Formula; Space group; Functional; Result
Pt3Si; I4/mcm, tetragonal; r²SCAN; volume of the unit cell (16 atoms) 235.7 Å³
Zn4IrC3; R-3m, rhombohedral; r²SCAN; volume of the unit cell (hexagonal axes, 24 atoms) 265.0 Å³